Computed values

Crystal & Space group & Method & Remark & Result & expt. \\
\hline
monolayer PtS2 on Pd(110) & - & r2SCAN+rVV10 & - & unrelaxed work of separation 1.849 J/m²; spacing 1.953 Å; work function of the contact 4.809 eV & - \\
Mn3Ti(PO4)4 & Pm & r2SCAN+U & - & energy above hull 28 meV/atom; density 3.46 g/cm³ & - \\
Pd₃Co₂CuIn₆ & R-3 & DFT-PBEsol & - & lowest optical phonon at the zone centre (negative if imaginary) 43.81 cm⁻¹ & - \\
ordered Hg₀.₂Cd₀.₈Te & R3m & r2SCAN+rVV10 & - & net magnetic moment 0.00 μB/atom & - \\
CsNbTeO₆ & P312 & MACE-MPA-0 (machine-learned potential) & - & volume 19.5 Å³/atom & - \\
CaCu₃Zn₂ & P6/mmm & DFT-r2SCAN & - & mean Bader basin volume (Ca) 13.6 Å³; mean Bader basin volume (Cu) 16.4 Å³; mean Bader basin volume (Zn) 15.3 Å³ & - \\
Sc₄Mn₄Si₇ & I4/mmm & DFT-r2SCAN & - & shear modulus 87 GPa & - \\
Pnma Ni2Si(101) on P63/mmc BN(0001) & - & r2SCAN+rVV10 & - & shortest distance across 2.31 Å; interface dipole 1.34 eV & - \\
Zn₄B₆O₁₂S & I-43m & DFT-r2SCAN & - & formation energy -2.26 eV/atom & - \\
chalcopyrite CuGaS₂ & - & DFT-r2SCAN & - & density 4.41 g/cm³; energy above competing phases -68 meV/atom; cohesive energy 3.87 eV/atom & density 4.35 g/cm³ (chalcopyrite) \\
AgPd(CO₃)₂ & P-1 & DFT-r2SCAN & - & Curie Weiss temperature 0.36 K & - \\
Ba₃Pt₇B₂ & R-3m & DFT-r2SCAN & - & bulk modulus 123 GPa & - \\
Sc₂Ni₂Si & Immm & DFT-PBEsol & - & bulk modulus 132 GPa & - \\
hexagonal AgCoO₂(0001) covered by tetragonal Ta₅Ge₃(101) & - & r2SCAN+rVV10 & this method failed a lab check: work of separation & work of separation 3.31 J/m² & - \\
YCo₂B₂ & I4/mmm & DFT-r2SCAN & - & plasma energy 4.3 eV; root mean square Fermi speed 0.54 ×10⁶ m/s; states of both spins at Fermi level 0.29 per eV per atom; electron phonon coupling lambda 0.23; transport electron phonon coupling 0.24; phonon energy below which half of the transport coupling lies 26 meV & - \\
Ca2Pt4Zn5 & Fmmm & DFT-r2SCAN & - & resistivity times mean free path along worst axis 62.0 ×10⁻¹⁶ Ω m² & - \\